First-principles data

- delta-Y2S3 (P21/m), electrons: r2SCAN with spin–orbit coupling Seebeck coefficient (1e+18 cm⁻³ doping, 600 K) -561 μV/K, Seebeck coefficient (1e+19 cm⁻³ doping, 600 K) -364 μV/K, Seebeck coefficient (1e+20 cm⁻³ doping, 600 K) -181 μV/K, Seebeck coefficient (1e+21 cm⁻³ doping, 600 K) -52 μV/K
- monoclinic ordered CdS0.2Te0.8 (Cm), (010) surface, t_film = 4.5 Å: N12 surface electron affinity 3.2 eV
- hexagonal Mn2Ge (P6_3/mmc), (0001) plane strained biaxially by +0.75%: PBEsol net spin moment 1.4 μB/atom
- Ca2Ni3GaSi4 (P-4m2): r2SCAN ρλ product along the least favorable axis 21.5 ×10⁻¹⁶ Ω m²
- tetragonal LaMg6Si2 (P4/mmm): r2SCAN wavelength of the dip in reflectivity 690 nm, minimum reflectance of the dip 64 %
- Sr4PbPt4O11 (P-1): r2SCAN mean atoms-in-molecules (AIM) basin volume for Sr 16.1 Å³, mean atoms-in-molecules (AIM) basin volume for Pb 25.8 Å³, mean atoms-in-molecules (AIM) basin volume for Pt 15.1 Å³, mean atoms-in-molecules (AIM) basin volume for O 12.4 Å³
- ScSbS3 (P21/m): r2SCAN+rVV10 energy above the ground-state hull 48 meV atom⁻¹, cohesive energy 4.47 eV atom⁻¹, crystallographic density Dx 3.76 g/cm3, DFT+SOC formation energy -1.214 eV atom⁻¹
- film of ZnSiAs2(110) on Ga2AsP(112) [zincblende (110)], lattice match 2: HSE06 (remark: not checked against measurements) ΔEv (ZnSiAs2 relative to Ga2AsP) 0.07 eV, ΔEc (ZnSiAs2 relative to Ga2AsP) 0.00 eV
- cubic La3Au3Bi4 (I-43d), (110) surface, terminated by a half-occupied layer of Bi over LaAu, from the bulk band edges: HSE06 surface IP 4.6 eV
- orthorhombic C8H6N2O3S (P2_12_12_1): r2SCAN+rVV10 cell volume per atom 10 Å^3/atom
- SrPt2Al5 (Immm): r2SCAN stiffness coefficient c11 153 GPa, stiffness coefficient c12 64.7 GPa, stiffness coefficient c13 39.7 GPa, stiffness coefficient c22 174 GPa, stiffness coefficient c23 58.7 GPa, stiffness coefficient c33 145 GPa
- monoclinic TiNb3V (P2_1/m): r2SCAN ρλ product along the least favorable axis 15.5 ×10⁻¹⁶ Ω m²